DFT results

crystal  symmetry  theory  result
Co2Ga2Se2S3  P-3m1  r²SCAN  cell volume 184.2 Å³; number of atoms in the cell 9; volume per atom 20.47 Å³
NaCl-type tin arsenide  -  GGA-PBEsol  cell volume 186.9 Å³; number of formula units Z 4; volume per atom 23.36 Å³
lithium technetium fluoride (Li2TcF6)  P-31m  r²SCAN  cell volume 93.69 Å³; number of atoms in the cell 9
indium gallium aluminum nitride (In5GaAlN7)  R3m  GFN1-xTB (tight binding)  cell volume (hexagonal axes, Z = 3) 556.5 Å³; volume per atom 13.25 Å³
bismuth gallium oxide (BiGa2O5)  P-1  r2SCAN+rVV10  cell volume (64 atoms) 740.5 Å³; volume per atom 11.57 Å³
K2BrCl  P-6m2  r2SCAN+D4  cell volume 165.5 Å³; number of formula units Z 1; volume per atom 41.37 Å³
Tl6SI4  P4/mnc  revTPSS  cell volume 830.3 Å³; number of formula units Z 2
VSnNbS6  Cm  rev-vdW-DF2  cell volume 357.1 Å³; number of atoms in the cell 18
niobium vanadium carbide (NbVC)  P3m1  GGA-PBEsol  cell volume (3 atoms) 36.69 Å³
RbBa2TeO6  P21/c  r²SCAN  cell volume 355.6 Å³; number of atoms in the cell 20
lanthanum yttrium uranium oxide (LaYUO6)  P-31c  r²SCAN  cell volume 287.3 Å³; number of formula units Z 2
copper vanadium oxide (Cu4VO4)  Cmcm  r2SCAN+U  cell volume 420.8 Å³; number of formula units Z 4